Simulation summary

According to GAM, AgHg₂InSe₄ (space group Fmm2, No. 42) has a unit-cell volume of 1020 Å³, a number of atoms in the cell of 32 and a volume per atom of 31.89 Å³.
At the BEEF-vdW level, TaNbV₃Al (space group R3m, No. 160) shows a unit-cell volume (hexagonal axes) of 276.1 Å³ and a number of formula units Z of 3.
At the r2SCAN+rVV10 level, fcc Ni shows a unit-cell volume (4 atoms) of 41.69 Å³.
At the PET-OMat-S (machine-learned potential) level, C15 HfW₂ (space group Fd3̄m, No. 227) shows a unit-cell volume (Z = 8) of 441.8 Å³.
At the PBEsol level, Pb2HfTaO6 (space group P4/mmm) shows a unit-cell volume of 135.5 Å³ and a number of atoms in the cell of 10.
At the HSEsol level, NaLi3Cl4 (space group R-3m) shows a unit-cell volume (hexagonal axes) of 418.6 Å³, a number of formula units Z of 3 and a volume per atom of 17.44 Å³.
According to MACE-MPA-0 (machine-learned potential), Sr₃Ru₂O₇ (space group I4/mmm, No. 139) has a unit-cell volume of 324.0 Å³ and a number of formula units Z of 2.
At the r²SCAN level, BaW₄B₄ (space group I4̄2m, No. 121) shows a unit-cell volume (36 atoms) of 627.8 Å³.